Simulation summary

NaLaTi2O6 (space group C2/m) / r2SCAN / unit cell volume: 463.2 Å³ / number of formula units Z: 4 / volume per atom: 11.58 Å³